Calculated properties

Crystal; Space group; System; Theory; Remark; Result
L12 TiPt3; Pm-3m; at 8 GPa; DFT (r2SCAN); -; "density of states within about 0.2 eV of the Fermi level 0.348 states/eV per atom; mean Fermi velocity 2.913 10⁵ m/s"
TlMnSn2Cl8 (thallium manganese tin chloride); P-1; -; r2SCAN+U+rVV10; -; "electron density of states mass 2.1 m_e; effective density of conduction states at 300 K 7.4e+19 per cm³; distance to the next conduction band of its spin 2.79 eV; distance to the conduction bottom of the other spin 2.33 eV; hole mass 1.2 m_e; hole density of states mass 1.2 m_e"
FeSi2 (iron silicide); Cmce; (110) facet, Si-terminated, with Si and Si beneath, from the bulk band edges; hybrid DFT (HSE06); -; surface electron affinity 3.50 eV
K4Pa3UTe8; R-3m; -; r2SCAN+rVV10; -; "sizes of spin moments (with spin-orbit coupling, Pa) 1.38 μB; sizes of spin moments (with spin-orbit coupling, U) 2.64 μB"
intermetallic Ag9Al2Sn; P4/mmm; -; DFT (r2SCAN); -; "reflectance (450 nm) 60 %; reflectance (550 nm) 79 %; reflectance (633 nm) 85 %; reflectance (650 nm) 85 %"
RbWF6 (rubidium tungsten fluoride); P-1; -; hybrid DFT (HSE06); -; sizes of the largest moments within atomic spheres (W) 0.44 μB
Ag2GaAlTe4; I-4; -; r2SCAN+rVV10 and r2SCAN; -; "electron Frohlich coupling 0.173; electron polaron binding 4.4 meV; electron polaron mass 0.12 m_e; hole Frohlich coupling 0.291; hole polaron binding 7.5 meV"
Pr3WO6(BO3); P63; -; DFT (r2SCAN); -; "electron Frohlich coupling 4.75; electron polaron binding 328 meV; electron polaron mass 13 m_e; mean longitudinal polar phonon 64 meV"
SrCa2SnO; P4/mmm; -; DFT (r2SCAN); -; "reflectance (450 nm) 35 %; reflectance (550 nm) 33 %; reflectance (633 nm) 34 %; reflectance (650 nm) 34 %"
ScMnNiP2 (scandium manganese nickel phosphide); I-4m2; -; DFT (r2SCAN); -; "width of hyperbolic range 0.00 eV; mean interband ε2 from 800 to 2500 nm 35"
CaZnPF; P4/nmm; -; DFT (r2SCAN); -; "bulk over shear modulus 1.87; longitudinal sound speed 5.57 km/s; transverse sound speed 3.12 km/s; mean sound speed 3.47 km/s; Debye temperature 407 K; minimum lattice thermal conductivity 1.0 W/(m K)"
amorphous Al23Si10.4Zr3.7O62.8; -; -; r2SCAN+rVV10; "a learned potential made the glass; this method failed its lab check; its conductivities tend to be low"; "Allen-Feldman thermal conductivity at 300 K 1.12 W/(m K); thermal diffusivity at 300 K 0.500 mm²/s"
KY2CuBr8 (potassium yttrium copper bromide); P-1; -; r2SCAN+SOC; -; "valence spin splitting 0.00 meV; valence spin splitting coefficient α 0.00 eV Å; conduction spin splitting 0.00 meV; conduction spin splitting coefficient α 0.00 eV Å"
intermetallic Mn2Fe7; P-3m1; -; DFT (r2SCAN); -; site moments (Mn) 3.51 μB
TiNiCu2; P4/nmm; (100) surface, 9.2 Å film; EAM (force field); -; surface energy 1.76 J/m2
Ba2Pt; Fm-3m; -; DFT (r2SCAN); -; mean interband ε2 from 800 to 2500 nm 25
AlNbO3 (aluminum niobium oxide); Pmn21; -; DFT (r2SCAN); -; volume 10.9 Å³/atom
SrZn2Sb2; P-3m1; interstitial H; r2SCAN+rVV10 with HSE06 band edges; -; "transition level above valence band (0/-1) 0.01 eV; transition level below conduction band (0/-1) 0.36 eV"
Co3Cr4(PO4)6 (001); P-1; O-terminated, with Cr, O and P beneath; r2SCAN+U; -; outer atoms move out from slab middle (O) -0.03 Å
La2MnZrS6 (lanthanum manganese zirconium sulfide); P21/c; -; hybrid DFT (HSE06); -; calculated band gap 2.25 eV
CdSbP; C2; Si substituting for P (Si_P), optimal growth conditions for forming the defect; r2SCAN+rVV10 with HSE06 band edges; -; formation energy with Fermi level in mid gap 1.34 eV
intermetallic Ti3VGa2; Cmmm; -; DFT (r2SCAN); -; "resistivity times mean free path along worst axis 18.8 ×10⁻¹⁶ Ω m²; spin polarisation of current -15 %"
cubic Hf3N4; -; electron transport; HSE06+SOC; -; "highest power factor over relaxation time (300 K) 5.1 ×10¹⁰ W/(m K² s); highest power factor over relaxation time (600 K) 14 ×10¹⁰ W/(m K² s); highest power factor over relaxation time (900 K) 25 ×10¹⁰ W/(m K² s)"
RhAl4Ge (rhodium aluminum germanide); I41/amd; -; DFT (r2SCAN); -; "plasma frequency 4.98 eV; rms Fermi velocity 8.20 ×10⁵ m/s; resistivity times mean free path 17.5 ×10⁻¹⁶ Ω m²; lowest plasma frequency 4.89 eV; highest plasma frequency 5.15 eV; resistivity times mean free path along best axis 17.1 ×10⁻¹⁶ Ω m²"